formula & symmetry & theory & phonon frequency with the largest IR intensity [cm^-1] & IIR of the most intense line [km/mol per formula unit] & total IR intensity per unit volume [km/mol per Å³] & ratio of strongest-line to total infrared intensity (I_max/I_tot) [%] & ω_max(Γ) without LO-TO splitting [cm^-1] \\
\hline
Li2BaZn2O4 & C2/m & r²SCAN & 405 & 823 & 45.07 & 17 & 607 \\